Simulation summary

Crystal & Space group & Case & Functional & Remark & Result & measured \\
\hline
BaPt4Si4 & I4/m & - & r²SCAN & - & occupation n_5p per Ba atom 6.0; occupied Ba 5p band center relative to the Fermi level -14.13 eV; occupation n_5d per Pt atom 9.0; occupied Pt 5d band center relative to the Fermi level -4.65 eV; occupation n_3p per Si atom 2.9; occupied Si 3p band center relative to the Fermi level -4.94 eV & - \\
La6NbNi & Pmmn & - & r²SCAN & - & cell volume per atom 33 Å³ per atom & - \\
Mg2Ag2Zn15 & R-3m & - & r²SCAN & - & magnesium electric field gradient (Vzz) 0.00 ×10²¹ V/m²; silver electric field gradient (Vzz) 5.01 ×10²¹ V/m²; EFG asymmetry parameter η at the Ag site 0.00 & - \\
SrRh2H7 & Cmmm & - & r²SCAN & - & cell volume per atom 9 Å³ per atom & - \\
Fe(SeO3)F & P2_1/c & at 300 K & r2SCAN+U & - & lattice contribution to the thermal conductivity along a within one grain of size 100 nm 3.0 W m⁻¹ K⁻¹; κL ∥ b (within one 100 nm grain) 2.5 W m⁻¹ K⁻¹; phonon thermal conductivity in the c direction inside one 100 nm grain 3.8 W m⁻¹ K⁻¹ & - \\
YScRu & I4mm & - & r²SCAN & - & σ_abs/V for a small spherical nanoparticle in water at λ = 400–700 nm 16 μm²/μm³; σ_abs/V for a small spherical nanoparticle in water at λ = 700–1350 nm 5.2 μm²/μm³ & - \\
NdAuGe & P6_3mc & p-type transport & r2SCAN with spin–orbit coupling & The undoped crystal's own electrons and holes change the coefficient by 10 μV/K or more up to 10²⁰ per cm³ at 300 K, up to 10²¹ at 600 K and up to 10²¹ at 900 K, and the second set's often at heavier doping and lower temperature too. Those values, of which some even have their sign reversed, hang on the overlap, and on giving electrons and holes the same relaxation time. r2SCAN can close a real gap & maximum power factor per unit relaxation time (PF/τ) at 300 K 0.36 ×10¹⁰ W/(m K² s); maximum power factor per unit relaxation time (PF/τ) at 600 K 0.54 ×10¹⁰ W/(m K² s); maximum power factor per unit relaxation time (PF/τ) at 900 K 0.56 ×10¹⁰ W/(m K² s) & - \\
CdTe & P6422 & - & r²SCAN & - & orientationally averaged static dielectric constant ε(0) 17.6; mean energy ⟨ħω⟩ of the polar phonon modes 14 meV; mean phonon energy 12 meV & CdTe (F-43m): static permittivity 10.6 (297 K, from infrared measurement) \\
BaHf(BO3)2 & R-3c & Be-for-B substitution (BeB), in the growth that favours it most & r2SCAN with HSE06 band edges & further charges may be stable & defect formation energy at mid-gap 0.12 eV & - \\
In2TiO5 (indium titanate) & Pnma & Cl-for-O substitution (ClO), site 4c at 0.37 0.25 0.15 & r2SCAN with HSE06 band edges & further charges may be stable & ε(+/0) − Ev 3.68 eV; Ec − ε(+/0) 0.01 eV & - \\
Ba5YS6 & C2/m & - & r2SCAN+rVV10 & - & bulk elastic modulus 53 GPa & - \\
Na9Sn4 & P6_3/mmc & - & r²SCAN & - & nearest-neighbour spacing d(Sn–Sn) 2.81 angstrom; first-neighbor distance r(Na–Sn) 3.13 angstrom; nearest-neighbour spacing d(Na–Na) 3.19 angstrom & - \\
CdGaAlS4 & I-4 & - & r²SCAN & - & E_hull 2 meV/atom; energy of cohesion 3.76 eV atom⁻¹; density 3.51 g cm⁻³ & - \\
2H-AgInO2 & P63/mmc & holes & r2SCAN with spin–orbit coupling & The undoped crystal's own electrons and holes change the coefficient by 10 μV/K or more up to 10¹⁸ per cm³ at 600 K and up to 10¹⁹ at 900 K, and the second set's often at heavier doping and lower temperature too. Those values, of which some even have their sign reversed, hang on the gap, and on giving electrons and holes the same relaxation time. r2SCAN usually makes a gap too narrow. HSE06 gives these bands a gap of 1.64 eV & Seebeck coefficient S at T = 900 K and doping concentration 1e+18 cm⁻³ -169 μV/K; Seebeck coefficient S at T = 900 K and doping concentration 1e+19 cm⁻³ 405 μV/K; Seebeck coefficient S at T = 900 K and doping concentration 1e+20 cm⁻³ 450 μV/K; Seebeck coefficient S at T = 900 K and doping concentration 1e+21 cm⁻³ 252 μV/K & - \\
ZrMn2CP & Cmcm & - & r²SCAN & - & cell volume per atom 13 Å³ per atom & - \\
BaNiO3 & P63mc & +2% biaxial strain in the (0001) plane, other dimensions held & HSE06+BSE & - & lowest bright exciton energy 2.684 eV & - \\